Calculated properties

Crystal & Theory & Minimum interfacial distance [Å] & Interfacial dipole [eV] \\
\hline
cubic Au(110) deposited on rhombohedral KLuS2(10-14), fit 2 & r2SCAN+rVV10 & 2.45 & 1.75 \\